DFT results

## cubic Ge1 Li1 Rh1 Ti1 (F-43m), at the lattice parameters of LiHfRhGe
revPBE0 results
calculated minimum direct energy gap: 2.829 eV

## cubic Ag1 Mg1 P1(1 1 0) surface (F-43m), thickness t = 4.3 Å
HSE06 results
calculated minimum direct energy gap: 1.138 eV

## tetragonal Al1 Ga1 N3 Sc1 (I4mm), -0.8% axial strain in the [001] direction
HSE06 results
calculated minimum direct energy gap: 1.983 eV

## monoclinic As1 N1 (C2/m)
r²SCAN+D3(BJ) results
calculated minimum direct energy gap: 2.400 eV

## orthorhombic F1 Sc1 Se1 (Pmmn)
GW (G0W0 from HSE06) results
calculated minimum direct energy gap: 3.633 eV

## orthorhombic Ba1 O4 Pb1 Sn1 (Cmcm)
optB88-vdW results
calculated minimum direct energy gap: 3.078 eV

## NaB6C (Amm2), +3% biaxial strain in the (001) plane
DD-r²SCANH results
calculated minimum direct energy gap: 2.456 eV

## cubic Al1 F6 Y1 (Fm-3m), (001) in-plane biaxial strain of -1.5%
r2SCAN results
calculated minimum direct energy gap: 8.229 eV